First-principles data

Task: estimate the rev-vdW-DF2 result for trigonal TiBr (P-3m1).
Answer: density 5.01 g/cm³, energy above competing phases 133 meV/atom and states at Fermi level 0.80 per eV per atom

Task: estimate the r²SCAN+rVV10 result for tetragonal SrMg2In2 (I4/mmm).
Answer: density 4.38 g/cm³, energy above competing phases -1 meV/atom, cohesive energy 2.55 eV/atom and states at Fermi level 0.53 per eV per atom